Computed values

formula & symmetry & method & remark & result \\
\hline
BCoO5Ru & P4/nmm & r2SCAN+U & - & unit cell volume 188.6 Å³; number of atoms in the cell 16 \\
Mo-Al compound Mo3Al5 & Cmmm & GAM & - & unit cell volume (16 atoms) 238.6 Å³; volume per atom 14.91 Å³ \\
vanadium copper selenide VCuSe2 & P6_3mc & HISS & doubtful: the run may have ended in a false, metastable or unconverged electronic or spin state & unit cell volume (8 atoms) 140.8 Å³ \\
Lu3P2Se & Immm & DFT (PBEsol) & - & unit cell volume (Z = 2) 247.6 Å³ \\